Simulation summary

Within PET-OMAD-S (machine-learned potential), ZrSi₇C₈ [P3m1, no. 156] is found to have a cell volume V of 176.4 Å³ and a number of formula units Z of 1.

Within DFT (LDA), NaCl-type RbBr is found to have a unit cell volume of 296.6 Å³ and a number of formula units Z of 4.

Within DFT (PBEsol), InScNa₂Cl₆ [R3, no. 146] is found to have a unit cell volume (hexagonal axes, Z = 6) of 1585 Å³.

tetragonal Ru₂Ge₃ was studied in AM05, where its cell volume (20 atoms) equals 299.4 Å³.

Within r²SCAN+D3(BJ)-ATM, TiCaF₆ [Fm3̄m, no. 225] is found to have a volume of the unit cell (Z = 4) of 556.4 Å³.

Within TM, TaCdN₂ [I4₁/amd, no. 141] is found to have a cell volume V of 190.4 Å³ and a number of atoms in the cell of 16.

Within DFT (r2SCAN), Sc₅O₄N₂ [P3̄m1, no. 164] is found to have a conventional cell volume (11 atoms) of 125.1 Å³.

PbPdF₆ [R3̄, no. 148] was studied in optB88-vdW, where its unit cell volume (hexagonal axes, 24 atoms) equals 368.6 Å³ and its volume per atom equals 15.36 Å³.

wolframite TaInO₄ [P2/c, no. 13] was studied in DFT (r2SCAN), where its volume of the conventional unit cell equals 145.9 Å³, its number of atoms in the cell equals 12 and its volume per atom equals 12.16 Å³.

IrZnSr₂O₆ [I4/m, no. 87] was studied in DFT (r2SCAN), where its volume of the conventional unit cell equals 247.0 Å³, its number of atoms in the cell equals 20 and its volume per atom equals 12.35 Å³.

InAg₂AsSe₄ [Aem2, no. 39] was studied in PET-MAD-S 1.6 (machine-learned potential), where its volume of the unit cell (Z = 4) equals 883.5 Å³.

TiSiO₄ [Cmmm, no. 65] was studied in CHGNet 0.3.0 (machine-learned potential), where its conventional cell volume (Z = 2) equals 111.4 Å³.

Within WC, AgLi₂F₃ [P3̄m1, no. 164] is found to have a cell volume V (6 atoms) of 60.39 Å³ and a volume per atom of 10.07 Å³.

NiPtFe [I4mm, no. 107] was studied in hybrid DFT (HSE06) (remark: doubtful: it relaxed to a cell whose proportions differ from the given one's by over 8%), where its unit cell volume equals 78.69 Å³ and its number of formula units Z equals 2.

Within DFT (r2SCAN), Ti₃AlS₆ [C2/c, no. 15] is found to have a unit cell volume of 716.8 Å³ and a number of atoms in the cell of 40.

CuGdSi [P6̄m2, no. 187] was studied in DFT (r2SCAN), where its volume of the conventional unit cell (3 atoms) equals 57.72 Å³.